DFT results

zinc-blende GaN (F-43m), +3% uniaxial strain along [111], other dimensions held by MS-B86bl -> theoretical VBM–CBM gap 1.5 eV [lab value: unstrained GaN (zincblende, F-43m): band gap = 3.3 eV (0 K)]